[r²SCAN] Cs₄Zn₇Ga₃Sb₁₃ (R3c): ΔE_f = -0.33 eV atom⁻¹
[r²SCAN] BaMn3Se4 (Cm): ΔE_f = -1.30 eV atom⁻¹
[optB88-vdW] Mn4Co5 (I4/mmm) (remark: doubtful: it includes the strain energy of another functional's geometry): ΔE_f = 0.12 eV atom⁻¹
[GGA-PBEsol] Fe₅CoNi (R3m) (remark: doubtful): ΔE_f = 0.05 eV atom⁻¹